Simulation summary

We ran r2SCAN with spin–orbit coupling on holes in neodymium metaborate (C2/c) and found that its maximum PF/τ at 300 K is 13 ×10¹⁰ W/(m K² s), its maximum PF/τ at 600 K is 26 ×10¹⁰ W/(m K² s) and its maximum PF/τ at 900 K is 33 ×10¹⁰ W/(m K² s).
When n-type conduction in Mg$_3$MoN$_4$ (magnesium molybdenum nitride) (C2/m) is calculated with r2SCAN with spin–orbit coupling, the peak τ-scaled power factor σS²/τ at 300 K under the constraint abs(S) ≥ 100 μV K⁻¹ is 7.8 ×10¹⁰ W/(m K² s).
We ran r2SCAN with spin–orbit coupling on n-type conduction in pyrite-type SiN$_2$ and found that its maximum PF/τ at 300 K is 32 ×10¹⁰ W/(m K² s), its maximum PF/τ at 600 K is 90 ×10¹⁰ W/(m K² s) and its maximum PF/τ at 900 K is 140 ×10¹⁰ W/(m K² s).
When n-type conduction in CdZnTe$_2$ (cadmium zinc telluride) (I-42d) is calculated with HSE06 with spin–orbit coupling, the maximum PF/τ at 300 K is 1.3 ×10¹⁰ W/(m K² s), the maximum PF/τ at 600 K is 3.5 ×10¹⁰ W/(m K² s) and the maximum PF/τ at 900 K is 7.2 ×10¹⁰ W/(m K² s).
We ran r2SCAN with spin–orbit coupling on holes in CaAgBi intermetallic (P6$_3$mc) (remark: The undoped crystal's own electrons and holes change the coefficient by 10 μV/K or more up to 10²⁰ per cm³ at 300 K, up to 10²⁰ at 600 K and up to 10²⁰ at 900 K, and the second set's often at heavier doping and lower temperature too. Those values, of which some even have their sign reversed, hang on the overlap, and on giving electrons and holes the same relaxation time. r2SCAN can close a real gap. HSE06 gives these bands no gap) and found that its maximum PF/τ at 300 K is 0.77 ×10¹⁰ W/(m K² s), its maximum PF/τ at 600 K is 2.9 ×10¹⁰ W/(m K² s) and its maximum PF/τ at 900 K is 6.7 ×10¹⁰ W/(m K² s).
We ran r2SCAN with spin–orbit coupling on n-type carriers in CaTi(PO4)2 (C2/m) and found that its maximum PF/τ at 300 K is 17 ×10¹⁰ W/(m K² s), its maximum PF/τ at 600 K is 21 ×10¹⁰ W/(m K² s) and its maximum PF/τ at 900 K is 21 ×10¹⁰ W/(m K² s).
When holes in diniobium pentoxide (C2) is calculated with HSE06 with spin–orbit coupling, the maximum PF/τ at 300 K is 8.0 ×10¹⁰ W/(m K² s), the maximum PF/τ at 600 K is 27 ×10¹⁰ W/(m K² s) and the maximum PF/τ at 900 K is 49 ×10¹⁰ W/(m K² s).
We ran HSE06 with spin–orbit coupling on holes in NbSbO$_4$ (Pnna) and found that its maximum PF/τ at 300 K is 10 ×10¹⁰ W/(m K² s), its maximum PF/τ at 600 K is 23 ×10¹⁰ W/(m K² s) and its maximum PF/τ at 900 K is 32 ×10¹⁰ W/(m K² s).
We ran r2SCAN with spin–orbit coupling on n-type conduction in Sr$_2$InTaO$_6$ (strontium indium tantalum oxide) (I4/m) and found that its maximum PF/τ at 300 K is 6.0 ×10¹⁰ W/(m K² s), its maximum PF/τ at 600 K is 15 ×10¹⁰ W/(m K² s) and its maximum PF/τ at 900 K is 21 ×10¹⁰ W/(m K² s).
We ran HSE06 with spin–orbit coupling on n-type conduction in Sc$_3$VO$_7$ (scandium vanadium oxide) (C222$_1$) and found that its maximum PF/τ at 300 K is 8.9 ×10¹⁰ W/(m K² s), its maximum PF/τ at 600 K is 20 ×10¹⁰ W/(m K² s) and its maximum PF/τ at 900 K is 27 ×10¹⁰ W/(m K² s).
When n-type conduction in molybdic anhydride (P4/nmm) is calculated with HSE06 with spin–orbit coupling, the maximum PF/τ at 300 K is 14 ×10¹⁰ W/(m K² s), the maximum PF/τ at 600 K is 27 ×10¹⁰ W/(m K² s) and the maximum PF/τ at 900 K is 39 ×10¹⁰ W/(m K² s).
When holes in Be$_2$(BO$_3$)(OH)·H$_2$O (P1) is calculated with r2SCAN with spin–orbit coupling (remark: The holes are so heavy that they may hop rather than move in bands, which the calculation assumes), the maximum PF/τ at 300 K is 17 ×10¹⁰ W/(m K² s), the maximum PF/τ at 600 K is 18 ×10¹⁰ W/(m K² s) and the maximum PF/τ at 900 K is 16 ×10¹⁰ W/(m K² s).